DFT results

[rSCAN] Cu2SiSe3 [Cm], Imm2-ordered (remark: doubtful: it includes the strain energy of another functional's geometry): energy difference ΔE with respect to the Cc ordered configuration = 8.071 meV per atom